DFT results

Formula; Space group; Method; Unit cell volume [Å³]; Number of formula units Z; Volume per atom [Å³]
C10H8Br4CdN2; P21/c; r²SCAN+rVV10; 679.0; 2; 13.58